{"compound": "MoTaW", "space_group": "P3m1, #156", "method": "PBE", "volume of the conventional unit cell (3 atoms) [Å³]": 51.51}
{"compound": "Al₃As₃GaP", "space_group": "Cm, #8", "method": "GFN1-xTB (tight binding)", "conventional cell volume [Å³]": 351.9, "number of atoms in the cell": 16}
{"compound": "CaGeIn₂Si", "space_group": "I4mm, #107", "method": "SevenNet-0 (machine-learned potential)", "conventional cell volume [Å³]": 250.4, "number of atoms in the cell": 10, "volume per atom [Å³]": 25.04}
{"compound": "AlNdO₃", "space_group": "Cmcm, #63", "method": "r2SCAN", "conventional cell volume (Z = 12) [Å³]": 848.4, "volume per atom [Å³]": 14.14}
{"compound": "LiO", "space_group": "P42/mnm", "method": "MACE-MPA-0+D3(BJ) (machine-learned potential)", "unit cell volume [Å³]": 78.03, "number of atoms in the cell": 8}
{"compound": "GeIn₂", "space_group": "Fm3̄m, #225", "method": "PET-OMat-S (machine-learned potential)", "unit cell volume (12 atoms) [Å³]": 325.4, "volume per atom [Å³]": 27.12}
{"compound": "Ag₂MgMnO₄", "space_group": "P2/m, #10", "method": "r2SCAN+U", "volume of the conventional unit cell (8 atoms) [Å³]": 94.80}
{"compound": "Co₃Fe₅Ni₂", "space_group": "Cmmm, #65", "method": "EAM (force field)", "remark": "doubtful: it relaxed to a cell whose proportions differ from the given one's by over 8%", "unit-cell volume (Z = 2) [Å³]": 228.7}
{"compound": "In₂N₅Sc₂Y", "space_group": "Imm2, #44", "method": "PET-OMat-S (machine-learned potential)", "unit cell volume [Å³]": 255.4, "number of formula units Z": 2, "volume per atom [Å³]": 12.77}
{"compound": "Al₃N₂P", "space_group": "P3m1, #156", "method": "SevenNet-l3i5 (machine-learned potential)", "cell volume V (12 atoms) [Å³]": 158.6}
{"compound": "AlGa₃N₄", "space_group": "Cm, #8", "method": "LDA", "unit cell volume [Å³]": 175.4, "number of formula units Z": 2}
{"compound": "Al₃AsInSb₃", "space_group": "R3m, #160", "method": "SevenNet-l3i5 (machine-learned potential)", "volume of the conventional unit cell (hexagonal axes) [Å³]": 724.2, "number of formula units Z": 3, "volume per atom [Å³]": 30.17}
{"compound": "AlGa₂O₆Sc", "space_group": "R3, #146", "method": "r2SCAN", "volume of the conventional unit cell (hexagonal axes, Z = 3) [Å³]": 294.1, "volume per atom [Å³]": 9.802}
{"compound": "Co2As", "space_group": "P4/nmm", "method": "PET-OMat-S (machine-learned potential)", "unit cell volume (6 atoms) [Å³]": 74.02}
{"compound": "CsPuCl5", "space_group": "C2/c", "method": "r2SCAN+rVV10", "cell volume (Z = 4) [Å³]": 886.8, "volume per atom [Å³]": 31.67}
{"compound": "IrPt₃", "space_group": "Pmmm, #47", "method": "PET-OMAD-S (machine-learned potential)", "volume of the conventional unit cell (Z = 1) [Å³]": 59.05, "volume per atom [Å³]": 14.76}
{"compound": "AuCl₄Ga", "space_group": "C2/m, #12", "method": "PBE+D3(BJ)", "unit cell volume [Å³]": 281.3, "number of formula units Z": 2}
{"compound": "V64Al31GeC32", "space_group": "P-6m2", "method": "r2SCAN", "cell volume (Z = 1) [Å³]": 1512}
{"compound": "Hf₂Ho₂O₇ pyrochlore", "method": "r2SCAN", "unit cell volume [Å³]": 1129, "number of formula units Z": 8}
{"compound": "As₂MnZn₂", "space_group": "R3̄m, #166", "method": "r2SCAN", "unit cell volume (hexagonal axes, 30 atoms) [Å³]": 559.5}
{"compound": "BaHfSe₃", "space_group": "Amm2, #38", "method": "HSE06", "cell volume [Å³]": 281.6, "number of formula units Z": 2}
{"compound": "B₂FeHfIr", "space_group": "I4̄m2, #119", "method": "LDA", "unit cell volume (Z = 2) [Å³]": 108.5, "volume per atom [Å³]": 10.85}
{"compound": "cubic CaTiO3", "space_group": "Pm-3m", "method": "PET-OMat-S (machine-learned potential)", "unit cell volume (5 atoms) [Å³]": 58.78}
{"compound": "In3GaAlAs5", "space_group": "R3m", "method": "r2SCAN", "unit cell volume (hexagonal axes) [Å³]": 785.2, "number of atoms in the cell": 30, "volume per atom [Å³]": 26.17}
{"compound": "Cd₂RuZr₃", "space_group": "P4/mmm, #123", "method": "PET-OMat-S (machine-learned potential)", "volume of the unit cell [Å³]": 123.1, "number of formula units Z": 1}
{"compound": "BaCa₃Se₄", "space_group": "P4/mmm, #123", "method": "r2SCAN", "conventional cell volume [Å³]": 233.6, "number of formula units Z": 1}
{"compound": "C₂PtRb₂", "space_group": "P3̄m1, #164", "method": "PBEsol", "unit cell volume [Å³]": 128.0, "number of atoms in the cell": 5}
{"compound": "N₂₄SnTa₈Zn₁₅", "space_group": "P1, #1", "method": "HSEsol", "unit cell volume [Å³]": 604.8, "number of atoms in the cell": 48, "volume per atom [Å³]": 12.60}
{"compound": "orthorhombic SiS2", "space_group": "Ibam", "method": "HSE06+D3", "conventional cell volume [Å³]": 313.4, "number of atoms in the cell": 12}
{"compound": "AlAu", "space_group": "P6/mmm, #191", "method": "MACE-MPA-0 (machine-learned potential)", "volume of the unit cell (Z = 3) [Å³]": 118.4}
{"compound": "Ag₄CuIr", "space_group": "I422, #97", "method": "BEEF-vdW", "unit cell volume [Å³]": 215.4, "number of atoms in the cell": 12}
{"compound": "InSe3", "space_group": "P1", "method": "r2SCAN+rVV10", "unit-cell volume [Å³]": 232.0, "number of atoms in the cell": 8}